{"compound": "AuPb", "space_group": "P63/mmc", "method": "r2SCAN", "net spin moment [μ_B/atom]": 0.00}
{"compound": "MgIrB", "space_group": "P6222", "method": "r2SCAN", "net spin moment [μ_B/atom]": 0.00}
{"compound": "KSn2", "space_group": "P-3m1", "method": "r2SCAN", "net spin moment [μ_B/atom]": 0.00}
{"compound": "BaIr2Se4", "space_group": "P2/m", "method": "r2SCAN+rVV10", "net spin moment [μ_B/atom]": 0.00}
{"compound": "SrHgSn2O6", "space_group": "R32", "method": "r2SCAN", "net spin moment [μ_B/atom]": 0.00}
{"compound": "Na2Ca(CO3)2", "space_group": "P1", "method": "PBEsol", "net spin moment [μ_B/atom]": 0.00}
{"compound": "TiSi2", "space_group": "Pnma", "method": "PBE", "net spin moment [μ_B/atom]": 0.00}
{"compound": "CaSiH6", "space_group": "C2/c", "method": "PBE", "net spin moment [μ_B/atom]": 0.00}